Calculated properties

PBE+U predicts that cubic TiPbO3 in No. 221 has a volume of the conventional unit cell (5 atoms) of 63.41 Å³.
optB88-vdW gives MoTa4S8 in No. 164 a conventional cell volume of 236.8 Å³ and a number of formula units Z of 1.
HSEsol predicts that chalcopyrite CuGaSe2 in I-42d has a unit-cell volume of 342.0 Å³ and a number of formula units Z of 4.
MACE-MPA-0 (machine-learned potential) gives Ga2Fe3Mn3 in No. 47 a volume of the unit cell (8 atoms) of 100.9 Å³.
DFT-HSE06 predicts that Ti2LiC in No. 160 has a cell volume V (hexagonal axes) of 180.7 Å³, a number of formula units Z of 3 and a volume per atom of 15.06 Å³.
DFT-r2SCAN predicts that Nb3IrS6 in No. 182 has a unit-cell volume (Z = 2) of 346.6 Å³ and a volume per atom of 17.33 Å³.
EAM (force field) predicts that MoTa2 in No. 164 has a unit cell volume of 102.6 Å³ and a number of formula units Z of 2.
r²SCAN+D3(BJ) predicts that CuBO2 in No. 15 has a unit cell volume of 168.3 Å³ and a number of formula units Z of 4.
DFT-r2SCAN gives LaCd in R-3m a unit-cell volume (hexagonal axes, 6 atoms) of 181.8 Å³.
DFT-HSE06 gives Hg2Cd4STe5 in No. 156 a unit-cell volume of 404.4 Å³, a number of formula units Z of 1 and a volume per atom of 33.70 Å³.
DFT-r2SCAN predicts that Sr4Se3S in No. 221 has a unit cell volume of 240.9 Å³ and a number of formula units Z of 1.
mBEEF gives TiNbC in No. 129 a unit cell volume (6 atoms) of 80.36 Å³.
DFT-PBE gives bcc Cs a volume of the unit cell (2 atoms) of 233.3 Å³ and a volume per atom of 116.6 Å³.
vdW-DF2 predicts that Al2Ta3ZrC2 in No. 156 has a unit cell volume of 126.2 Å³ and a number of formula units Z of 1.
DFT-r2SCAN predicts that LiNbN2 in R-3m has a volume of the unit cell (hexagonal axes) of 124.8 Å³, a number of formula units Z of 3 and a volume per atom of 10.40 Å³.
SCAN predicts that AgKI2 in No. 164 has a volume of the unit cell of 140.4 Å³, a number of formula units Z of 1 and a volume per atom of 35.09 Å³.
DFT-PBEsol predicts that SnCaS3 in No. 148 has a volume of the unit cell (hexagonal axes) of 706.2 Å³, a number of atoms in the cell of 30 and a volume per atom of 23.54 Å³.
optB86b-vdW predicts that GaInAsSb in R3m has a cell volume (hexagonal axes, 12 atoms) of 352.2 Å³ and a volume per atom of 29.35 Å³.
DFT-PBE gives cubic perovskite ZrPbO3 a unit-cell volume (5 atoms) of 73.27 Å³.
DFT (LDA) predicts that PbSnNb10 in No. 12 has a cell volume V (Z = 2) of 430.1 Å³.
DFT (LDA) gives Al2CoRh in No. 225 a unit cell volume (16 atoms) of 192.4 Å³.
DFT-PBE gives PtIrFeMn in No. 99 a volume of the unit cell (4 atoms) of 55.44 Å³ and a volume per atom of 13.86 Å³.
Stillinger-Weber (force field) gives Cd3SSeTe in No. 156 a volume of the unit cell (Z = 1) of 171.8 Å³.
r²SCAN+SOC predicts that Mg4Sr2Ba2Si3Ge in No. 107 has a volume of the unit cell of 654.7 Å³, a number of atoms in the cell of 24 and a volume per atom of 27.28 Å³.